SrTiO3 (space group P4mm) by PBE → unit cell volume (5 atoms) 61.61 Å³, volume per atom 12.32 Å³
La2ZnIn (space group Fm-3m) by r2SCAN → unit-cell volume 469.6 Å³, number of atoms in the cell 16